r²SCAN+rVV10 gives LaCI in #12 a density of 5.42 g/cm³, a cohesive energy of 5.57 eV/atom and a states at Fermi level of 0.32 per eV per atom.
r²SCAN gives Fe2GdB2 in #139 a density of 7.85 g/cm³, a cohesive energy of 5.45 eV/atom and a states at Fermi level of 0.33 per eV per atom.
r²SCAN predicts that Ti5Sn2Si in I4/mcm has a density of 6.01 g/cm³, an energy above competing phases of -23 meV/atom, a cohesive energy of 4.88 eV/atom and a states at Fermi level of 0.66 per eV per atom.
r²SCAN+rVV10 gives Sn3Rb4I12 in #148 a density of 4.46 g/cm³, an energy above competing phases of 30 meV/atom, a cohesive energy of 2.63 eV/atom and a states at Fermi level of 0.18 per eV per atom.
r²SCAN+rVV10 predicts that PtCs3I in #221 has a density of 4.54 g/cm³, an energy above competing phases of 138 meV/atom and a cohesive energy of 2.63 eV/atom.
r²SCAN gives LaAuBi2 in P4/nmm a density of 11.10 g/cm³, an energy above competing phases of 66 meV/atom, a cohesive energy of 3.70 eV/atom and a states at Fermi level of 0.38 per eV per atom.
r²SCAN+rVV10 predicts that In5LiSe4S4 in #216 has a density of 5.14 g/cm³ and a cohesive energy of 3.52 eV/atom.
r²SCAN+rVV10 predicts that MnCN2 in #62 has a density of 3.61 g/cm³, an energy above competing phases of 34 meV/atom and a cohesive energy of 5.50 eV/atom.